double perovskite Cs2NaFeCl6 (Fm-3m) by vdW-DF-cx (remark: in its own antiferromagnetic order) → magnetic moment 0.00 μB per formula unit
SrRu2As2 (I4/mmm) by r²SCAN → magnetic moment 0.00 μB per formula unit
monoclinic Mo2SiO6 (P2_1, monoclinic) by r²SCAN → magnetic moment 0.03 μB per formula unit
SmYCo (Immm) by PBEsol (remark: doubtful; another spin order may be lower) → magnetic moment 5.98 μB per formula unit
monoclinic Sn2MoS2Se4 (C2/m, monoclinic) by HSE06 (remark: another spin order may be lower) → magnetic moment 2.00 μB per formula unit
C14 HfMn2 (P63/mmc) by vdW-DF-cx → magnetic moment 0.98 μB per formula unit
tetragonal OsNb2B2 (P4/mnc, tetragonal) by r²SCAN → magnetic moment 0.00 μB per formula unit
cubic HfNF (P2_13, cubic) by r²SCAN → magnetic moment 0.00 μB per formula unit
Sc2TiSnO6 (P-31c) by r2SCAN+rVV10 → magnetic moment 0.00 μB per formula unit
Tl4CdO3 (R-3m) by r²SCAN → magnetic moment 0.00 μB per formula unit
Ca3AlAs3 (Pnma) by r²SCAN → magnetic moment 0.00 μB per formula unit
orthorhombic perovskite AlErO3 by PBE (remark: 4f moments left out) → magnetic moment 0.00 μB per formula unit
hexagonal Mg6FeGe2 (P-62m, hexagonal) by PBEsol (remark: another spin order may be lower) → magnetic moment 1.52 μB per formula unit
monoclinic Ta2Sr3O8 (C2/c, monoclinic) by r²SCAN → magnetic moment 0.00 μB per formula unit
trigonal Ti9N (P-31m, trigonal) by r²SCAN → magnetic moment 0.00 μB per formula unit
orthorhombic Cu2NaO3 (Cmmm, orthorhombic) by r²SCAN → magnetic moment 0.00 μB per formula unit
tetragonal Ti2Gd2O5S2 (I4/mmm, tetragonal) by PBE+U → magnetic moment 0.00 μB per formula unit
tetragonal Ir2MnMo (P4/mmm, tetragonal) by PBEsol → magnetic moment 1.09 μB per formula unit
tetragonal BeLi2Si2 (I4_1/amd, tetragonal) by r²SCAN → magnetic moment 0.00 μB per formula unit
tetragonal Be3Pd2Co (P4/mmm, tetragonal) by r²SCAN → magnetic moment 0.00 μB per formula unit
La2IrSi3 (Fmmm) by PBE → magnetic moment 0.00 μB per formula unit
triclinic MoPaLi2O6 (P-1, triclinic) by r²SCAN → magnetic moment 1.0 μB per formula unit
anatase-type ZrO2 by r²SCAN → magnetic moment 0.00 μB per formula unit
triclinic Ti10BaO20 (P-1, triclinic) by r2SCAN+U → magnetic moment 2.00 μB per formula unit
MnZn4Cd2 (I4/mmm) by r2SCAN+rVV10 (remark: not the ground state) → magnetic moment 3.00 μB per formula unit
monoclinic WTaB2 (C2/m, monoclinic) by PBEsol → magnetic moment 0.00 μB per formula unit
tetragonal Ta8LaN (I4mm, tetragonal) by r²SCAN → magnetic moment 0.00 μB per formula unit
half-Heusler HfPdSn (F-43m) by r2SCAN+rVV10 → magnetic moment 0.00 μB per formula unit
monoclinic AgAsSe3 (C2, monoclinic) by r2SCAN+rVV10 → magnetic moment 0.00 μB per formula unit
Li2BeTiO4 (I-4) by r²SCAN → magnetic moment 0.00 μB per formula unit
tetragonal Zn3Sr2As2O2 (I4/mmm, tetragonal) by HSE06 → magnetic moment 0.00 μB per formula unit
rhombohedral Co2RhIr (R-3m, rhombohedral) by PBEsol (remark: doubtful; another spin order may be lower) → magnetic moment 3.94 μB per formula unit